First-principles data

compound & space group & method & result & expt. \\
\hline
Ra$_3$Au & P$\bar{3}$m1 & DFT (r2SCAN) & density 6.07 g cm⁻³; E$_{hull}$ (compound itself excluded from the hull) 25 meV per atom; cohesive energy E$_c$ 2.33 eV/atom; DOS at the Fermi level 1.02 per eV per atom & - \\
pyrolusite (manganese(IV) oxide) & - & a learned potential, quasi-harmonic to first order, on a structure that the potential relaxed and DFT didn't & thermal expansion coefficient along the c axis at 300 K from a machine-learned potential 5.8 ppm/°C & linear thermal expansion coefficient = 6.93 10⁻⁶/K (β, along c, 298 to 773 K) \\